According to rMS-RPBEl, Sr2Cu2HgO2Se2 [I4/mmm] has a conventional cell volume (Z = 2) of 349.5 Å³.

According to DFT-r2SCAN, Y3Ga5SnO14 [P321] has a conventional cell volume of 282.4 Å³, a number of atoms in the cell of 23 and a volume per atom of 12.28 Å³.

According to DFT-r2SCAN, Zn3Sb2 [P-1] has a conventional cell volume (Z = 2) of 253.8 Å³ and a volume per atom of 25.38 Å³.

According to SevenNet-0 (machine-learned potential), Cs2BaCd2Se4 [C2/m] has a conventional cell volume of 666.8 Å³ and a number of atoms in the cell of 18.

At the vdW-DF-C09 level, SnWS4 [P-6m2] shows a conventional cell volume (Z = 1) of 116.7 Å³.

At the PET-MAD-S 1.6 (machine-learned potential) level, TaCoAl10 [R-3] shows a conventional cell volume (hexagonal axes, 36 atoms) of 540.1 Å³.

According to DFT-r2SCAN, SrPdPb [Pnma] has a conventional cell volume (Z = 4) of 312.5 Å³ and a volume per atom of 26.04 Å³.

According to DFT-r2SCAN, BaPb2MgCd4O8 [I4/mmm] has a conventional cell volume of 467.5 Å³ and a number of formula units Z of 2.

According to PBE+D3(BJ), TaW2PtSe8 [P-6m2] has a conventional cell volume of 244.4 Å³ and a number of formula units Z of 1.

According to MACE-MPA-0 (machine-learned potential), In3Sb2As [Cmc21] has a conventional cell volume (24 atoms) of 811.9 Å³.

According to DFT-r2SCAN, CdV4O11 [Cmcm] has a conventional cell volume of 903.0 Å³ and a number of formula units Z of 4.

According to DFT-PBEsol, BaGa2Al4 [Cmmm] has a conventional cell volume (14 atoms) of 287.8 Å³ and a volume per atom of 20.56 Å³.